Crystal; Space group; Theory; Result
Hf2SnSb3; P-4m2; rev-vdW-DF2; "cell volume 142.6 Å³; number of atoms in the cell 6"
Rh3Co2; R-3m; optPBE-vdW; "cell volume (hexagonal axes, 15 atoms) 196.4 Å³; volume per atom 13.09 Å³"
LiLaSnP2; No. 166; r²SCAN; "cell volume (hexagonal axes) 712.2 Å³; number of atoms in the cell 30"
Ni2AuIn4; No. 166; SevenNet-l3i5 (machine-learned potential); "cell volume (hexagonal axes) 428.2 Å³; number of formula units Z 3; volume per atom 20.39 Å³"
CsTiI3; No. 194; MACE-MPA-0 (machine-learned potential); "cell volume 413.6 Å³; number of formula units Z 2; volume per atom 41.36 Å³"
Al4NAs3; No. 25; GFN1-xTB (tight binding); "cell volume (Z = 1) 149.1 Å³; volume per atom 18.64 Å³"
Y3Zr3TaN8; No. 166; r²SCAN; cell volume (hexagonal axes, 45 atoms) 608.4 Å³
BaLaTe2; No. 166; DFT-LDA; cell volume (hexagonal axes, Z = 3) 427.1 Å³
Nb15Al3Sn2; No. 148; r²SCAN; "cell volume (hexagonal axes, Z = 6) 2149 Å³; volume per atom 17.91 Å³"
Zn2Hg3SSe4; No. 160; MACE-MPA-0 (machine-learned potential); "cell volume (hexagonal axes) 814.2 Å³; number of formula units Z 3"
NbS3-I; P-1; r2SCAN+rVV10; cell volume (Z = 4) 307.5 Å³
BiSbCl8; No. 2; rev-vdW-DF2; "cell volume 632.8 Å³; number of atoms in the cell 20"
B5P3NSb; No. 160; r²SCAN; cell volume (hexagonal axes, Z = 3) 355.2 Å³
NiAs-type CrSb; P63/mmc; MACE-MPA-0 (machine-learned potential); "cell volume 84.92 Å³; number of atoms in the cell 4; volume per atom 21.23 Å³"
B21C2; C2/m; r²SCAN; "cell volume 673.4 Å³; number of formula units Z 4; volume per atom 7.320 Å³"
tungsten hexachloride; No. 148; optB88-vdW; "cell volume (hexagonal axes, Z = 3) 533.0 Å³; volume per atom 25.38 Å³"
Li4AsF; No. 36; r²SCAN; "cell volume 315.1 Å³; number of atoms in the cell 24"
BaIrSi; No. 129; GGA-PBE; "cell volume (Z = 2) 170.4 Å³; volume per atom 28.40 Å³"
CsLi3Zn2Se4; No. 164; r²SCAN; "cell volume 225.7 Å³; number of atoms in the cell 10"
BaAl2ZrO6; No. 155; SevenNet-0 (machine-learned potential); "cell volume (hexagonal axes) 334.5 Å³; number of formula units Z 3"
HfZr3N4; No. 221; GGA-PBEsol; "cell volume 93.47 Å³; number of atoms in the cell 8"
ZrTi2GeO8; No. 65; GGA-PBEsol; "cell volume 256.9 Å³; number of atoms in the cell 24"
Sr2Au2Bi; No. 71; r2SCAN+SOC; "cell volume 285.3 Å³; number of atoms in the cell 10"
Heusler Co2TiSn; Fm-3m; vdW-DF-cx; "cell volume (Z = 4) 217.8 Å³; volume per atom 13.61 Å³"
Li2Fe2OSe3; No. 5; r²SCAN; cell volume (Z = 2) 307.7 Å³
FePt3Ni3; No. 8; r²SCAN; cell volume (14 atoms) 184.4 Å³
Heusler YPd2In; -; DFT-LDA; "cell volume 291.5 Å³; number of formula units Z 4"
Ba2CaWS6; No. 87; GGA-PBEsol; cell volume (20 atoms) 486.6 Å³
Rb2MnSc2S6; No. 12; r²SCAN; cell volume (22 atoms) 544.1 Å³
NaMg2InSe4; No. 121; r2SCAN+rVV10; cell volume (16 atoms) 446.6 Å³
D019 Mg3Cd; -; RPBE; "cell volume 180.4 Å³; number of formula units Z 2"
ZnInGaTe4; No. 82; DFT-LDA; "cell volume 417.6 Å³; number of formula units Z 2"